{"compound": "Hf2Ni2Sn", "space_group": "P4/mbm", "method": "DFT-r2SCAN", "E above hull [meV/atom]": 41, "E_coh per atom [eV atom⁻¹]": 5.63, "DOS at EF [per eV per atom]": 0.37, "bare electronic specific heat coefficient γ [mJ/(mol K²)]": 4.40, "volumetric mass density [g cm⁻³]": 11.82, "SOC-corrected formation energy [eV atom⁻¹]": -0.570}
{"compound": "Y2MnPdO6", "space_group": "P21/c", "method": "r2SCAN+U", "phonon entropy Sph(50 K) [J/(mol K)]": 10, "phonon entropy Sph(100 K) [J/(mol K)]": 45, "phonon entropy Sph(200 K) [J/(mol K)]": 127, "phonon entropy Sph(298 K) [J/(mol K)]": 199, "phonon entropy Sph(600 K) [J/(mol K)]": 352, "phonon entropy Sph(1000 K) [J/(mol K)]": 475}
{"compound": "marcasite-type FeSe2", "measured": "standard entropy 86.8 J/(mol K) (298 K)", "method": "DFT-r2SCAN", "phonon entropy Sph(50 K) [J/(mol K)]": 3.3, "phonon entropy Sph(100 K) [J/(mol K)]": 18.0, "phonon entropy Sph(200 K) [J/(mol K)]": 52.2, "phonon entropy Sph(298 K) [J/(mol K)]": 78.0, "phonon entropy Sph(600 K) [J/(mol K)]": 127.5, "phonon entropy Sph(1000 K) [J/(mol K)]": 165.0}
{"compound": "TiZrSn2Bi2", "space_group": "P4mm", "method": "PBEsol+DMFT", "coefficient of the T-linear term in the electronic heat capacity [mJ/(mol K²)]": 8.436}
{"compound": "CaAgSi", "space_group": "P-6m2", "method": "DFT-r2SCAN", "E above hull [meV/atom]": 22, "E_coh per atom [eV atom⁻¹]": 3.63, "DOS at EF [per eV per atom]": 0.15, "bare electronic specific heat coefficient γ [mJ/(mol K²)]": 1.05, "volumetric mass density [g cm⁻³]": 4.63}
{"compound": "BaAlSi4O3N5", "space_group": "Cmc21", "method": "DFT-r2SCAN", "phonon entropy Sph(50 K) [J/(mol K)]": 17, "phonon entropy Sph(100 K) [J/(mol K)]": 49, "phonon entropy Sph(200 K) [J/(mol K)]": 125, "phonon entropy Sph(298 K) [J/(mol K)]": 197, "phonon entropy Sph(600 K) [J/(mol K)]": 377, "phonon entropy Sph(1000 K) [J/(mol K)]": 536}
{"compound": "NaCuPuTeSe2", "space_group": "P21/m", "method": "r2SCAN+rVV10", "E above hull [meV/atom]": 50, "E_coh per atom [eV atom⁻¹]": 3.96, "DOS at EF [per eV per atom]": 0.44, "bare electronic specific heat coefficient γ [mJ/(mol K²)]": 6.30, "volumetric mass density [g cm⁻³]": 6.62, "SOC-corrected formation energy [eV atom⁻¹]": -1.154}
{"compound": "hexagonal CaAl2O4", "measured": "CaAl2O4 (P21/c): heat capacity 120.6 J/(mol K) (298 K)", "method": "r2SCAN, harmonic, at constant volume", "constant-volume heat capacity at 298 K (r2SCAN, harmonic approximation) [J/(mol K)]": 119.7}
{"compound": "Tl2In4SnSe8", "space_group": "P4", "method": "a learned potential, harmonic, at constant volume, on a structure that the potential relaxed and DFT didn't", "MLIP harmonic CV(298 K) [J/(mol K)]": 362}
{"compound": "Cr", "space_group": "Im-3m", "measured": "Sommerfeld coefficient 1.4 mJ/(mol K²) (bcc)", "method": "PBEsol+DMFT", "coefficient of the T-linear term in the electronic heat capacity [mJ/(mol K²)]": 1.921}
{"compound": "Ta2CrMn2Fe", "space_group": "C2/m", "method": "PBEsol+DMFT", "coefficient of the T-linear term in the electronic heat capacity [mJ/(mol K²)]": 60.12}
{"compound": "AgInS2", "space_group": "R-3m", "method": "DFT-r2SCAN", "phonon entropy Sph(50 K) [J/(mol K)]": 24.4, "phonon entropy Sph(100 K) [J/(mol K)]": 61.6, "phonon entropy Sph(200 K) [J/(mol K)]": 116.8, "phonon entropy Sph(298 K) [J/(mol K)]": 153.6, "phonon entropy Sph(600 K) [J/(mol K)]": 221.6, "phonon entropy Sph(1000 K) [J/(mol K)]": 272.0}
{"compound": "Ta2NbC3", "space_group": "P-3m1", "system": "(10-10) surface plane, 5.4 Å thick film", "method": "PBEsol+DMFT", "coefficient of the T-linear term in the electronic heat capacity [mJ/(mol K²)]": 7.302}
{"compound": "Na3PaU2Se6", "space_group": "C2/m", "method": "r2SCAN+rVV10", "E above hull [meV/atom]": 8, "E_coh per atom [eV atom⁻¹]": 4.75, "DOS at EF [per eV per atom]": 0.42, "bare electronic specific heat coefficient γ [mJ/(mol K²)]": 11.8, "volumetric mass density [g cm⁻³]": 6.68, "SOC-corrected formation energy [eV atom⁻¹]": -1.528}
{"compound": "Te", "space_group": "C2", "measured": "Te (P3121): linear thermal expansion coefficient 16.75 10⁻⁶/K (313 K, cast), Grüneisen parameter 1.28 (thermodynamic), heat capacity 25.72 J/(mol K); Te (hexagonal (trigonal symmetry), P3121): standard entropy 11.88 cal/(mol K) (298 K)", "method": "PET-OMAD-S (machine-learned potential)", "mean coefficient of linear thermal expansion at T = 300 K [ppm/°C]": 0.790, "overall Grueneisen parameter (T = 300 K)": 0.059, "Cp(300 K) [J/(mol K)]": 24.51, "S(298.15 K) [J/(mol K)]": 47.59}
{"compound": "Sc5Sb4Te", "space_group": "Immm", "method": "r2SCAN+rVV10", "E above hull [meV/atom]": 5, "E_coh per atom [eV atom⁻¹]": 4.67, "DOS at EF [per eV per atom]": 0.25, "bare electronic specific heat coefficient γ [mJ/(mol K²)]": 6.0, "volumetric mass density [g cm⁻³]": 5.55, "SOC-corrected formation energy [eV atom⁻¹]": -1.193}
{"compound": "Cr3Si-type Mo3Al", "method": "PBEsol+DMFT", "coefficient of the T-linear term in the electronic heat capacity [mJ/(mol K²)]": 4.524}
{"compound": "Ba2Zn2As3", "space_group": "C2/m", "method": "r2SCAN+rVV10", "isochoric heat capacity CV at T = 50 K [J/(mol K)]": 75.6, "isochoric heat capacity CV at T = 100 K [J/(mol K)]": 133.7, "isochoric heat capacity CV at T = 200 K [J/(mol K)]": 162.4, "isochoric heat capacity CV at T = 298 K [J/(mol K)]": 168.7, "isochoric heat capacity CV at T = 600 K [J/(mol K)]": 172.9, "isochoric heat capacity CV at T = 1000 K [J/(mol K)]": 174.3}
{"compound": "Mg3HfZn4", "space_group": "I4/mmm", "method": "DFT-r2SCAN", "E above hull [meV/atom]": 60, "E_coh per atom [eV atom⁻¹]": 2.29, "DOS at EF [per eV per atom]": 0.34, "bare electronic specific heat coefficient γ [mJ/(mol K²)]": 6.32, "volumetric mass density [g cm⁻³]": 6.15, "SOC-corrected formation energy [eV atom⁻¹]": -0.118}
{"compound": "CrFe2Rh5", "space_group": "Pbam", "method": "DFT-r2SCAN", "E above hull [meV/atom]": 55, "E_coh per atom [eV atom⁻¹]": 5.14, "DOS at EF [per eV per atom]": 0.88, "bare electronic specific heat coefficient γ [mJ/(mol K²)]": 16.56, "volumetric mass density [g cm⁻³]": 10.48}
{"compound": "Pd5PtSb2", "space_group": "Pbam", "method": "DFT-r2SCAN", "E above hull [meV/atom]": 83, "E_coh per atom [eV atom⁻¹]": 4.23, "DOS at EF [per eV per atom]": 0.81, "bare electronic specific heat coefficient γ [mJ/(mol K²)]": 15.28, "volumetric mass density [g cm⁻³]": 12.35, "SOC-corrected formation energy [eV atom⁻¹]": -0.308}
{"compound": "SrPd2Ag4", "space_group": "I4/mmm", "method": "DFT-r2SCAN", "E above hull [meV/atom]": 60, "E_coh per atom [eV atom⁻¹]": 3.30, "DOS at EF [per eV per atom]": 0.31, "bare electronic specific heat coefficient γ [mJ/(mol K²)]": 5.18, "volumetric mass density [g cm⁻³]": 9.05}
{"compound": "La2RhPd3Sb4", "space_group": "P-4m2", "method": "DFT-r2SCAN", "E above hull [meV/atom]": 46, "E_coh per atom [eV atom⁻¹]": 4.50, "DOS at EF [per eV per atom]": 0.41, "bare electronic specific heat coefficient γ [mJ/(mol K²)]": 9.7, "volumetric mass density [g cm⁻³]": 8.67, "SOC-corrected formation energy [eV atom⁻¹]": -0.921}
{"compound": "Y8AgGe5", "space_group": "I-4", "method": "DFT-r2SCAN", "E above hull [meV/atom]": 53, "E_coh per atom [eV atom⁻¹]": 4.79, "DOS at EF [per eV per atom]": 0.51, "bare electronic specific heat coefficient γ [mJ/(mol K²)]": 16.8, "volumetric mass density [g cm⁻³]": 5.63}